DFT results

crystal & space group & theory & result \\
\hline
TiZrS₆ & #6 & hybrid DFT (HSE06) & calculated bandgap energy 1.5 eV \\
ScIr3B2 & P-62m & DFT (r2SCAN) & mass per unit volume 13.88 g/cm^3; cohesive energy Ec 6.98 eV/atom; electronic density of states at the Fermi level N(EF) 0.14 per eV per atom \\
LiOsO4 & I-4 & DFT-PBE & mass per unit volume 2.83 g/cm^3; energy relative to competing phases 24 meV per atom; cohesive energy Ec 5.04 eV/atom; electronic density of states at the Fermi level N(EF) 0.96 per eV per atom \\
SrPbS2 & R-3m & DFT (r2SCAN) & ε_elec from r2SCAN 6.53 \\